Computed values

compound  space group  system  theory  remark  result
Ba$_2$TiSe$_4$  No. 11  -  HSEsol  -  net moment 0.00 μB/atom
Ga2Al3P4As  Imm2  -2.4% biaxial strain in the (010) plane  HISS  -  calculated band gap 2.11 eV
Mg$_2$Cu$_6$As$_5$  No. 139  -  DFT (r2SCAN)  -  unscreened plasma energy of free electrons 4.98 eV; least unscreened plasma energy over polarisations 4.86 eV; lowest plasmon 16.38 eV; plasmonic quality −ε1/ε2 at 633 nm 0.78; sunlight absorbed by an opaque piece 41 %; daylight through a 10 nm film 46 %
V2W6Mo  P-3m1  -  DFT (r2SCAN)  -  reflectance (450 nm) 53 %; reflectance (550 nm) 54 %; reflectance (633 nm) 58 %; reflectance (650 nm) 58 %
Hf$_3$Fe$_4$Ge$_2$Si$_2$  No. 71  -  DFT (r2SCAN)  -  energy of formation -0.52 eV/atom
ZrRhIrCu  Pmmm  -  DFT (r2SCAN)  -  electrons per atom (filled shells, Cu 3d) 9.7; band centre from the Fermi level (filled shells, Cu 3d) -2.81 eV
ordered NaIn$_{0.5}$Al$_{0.5}$Se$_2$  No. 82  -  rSCAN  -  calculated band gap 2.52 eV
CaYNi$_2$As$_2$  No. 164  Zr at the Ca position, 1 in 4  PBEsol+DMFT  -  largest lasting moment of a d shell in the paramagnet 0.043 μB; largest instantaneous moment of a d shell 0.953 μB
HfGe$_2$  No. 63  Ge vacancy diffusion, path: the easiest that leads in all three directions  r2SCAN on a learned potential's paths  -  migration barrier in all three directions 1.84 eV
ZrRu(111) on LaH$_2$(111)  -  -  r2SCAN+rVV10  -  work of separation 2.71 J/m²; shortest distance across 1.79 Å; contact potential 1.53 eV
Rb4Pu3O10  P21/c  -  r2SCAN+U  -  other spins edge below the valence band top 1.02 eV; other spins edge above the conduction band bottom 0.60 eV
Sr2Ag2BiP  P3m1  -  r2SCAN+rVV10  metallic, and in good metals electrons carry most of the heat  bulk over shear modulus 1.65; longitudinal sound speed 3.65 km/s; transverse sound speed 2.12 km/s; mean sound speed 2.35 km/s; Debye temperature 235 K; minimum lattice thermal conductivity 0.50 W/(m K)
MgBeSi2As4  I-4  holes  r2SCAN+SOC  -  Seebeck coefficient at 600 K (doping 1e+18 per cm³) 620 μV/K; Seebeck coefficient at 600 K (doping 1e+19 per cm³) 423 μV/K; Seebeck coefficient at 600 K (doping 1e+20 per cm³) 238 μV/K; Seebeck coefficient at 600 K (doping 1e+21 per cm³) 105 μV/K
ordered SrCu$_2$Sb$_{0.5}$As$_{1.5}$  No. 115  -  DFT (r2SCAN)  -  nearest neighbours (Cu–As) 2.41 Å; nearest neighbours (Cu–Sb) 2.61 Å; nearest neighbours (Sr–Cu) 3.25 Å
NaAl(CO$_3$)(OH)$_2$  No. 74  -  DFT (r2SCAN)  -  highest polar longitudinal frequency 3470 cm-1
ordered K$_{0.75}$Na$_{0.25}$Si  No. 14  -  DFT (r2SCAN)  -  bulk modulus 18 GPa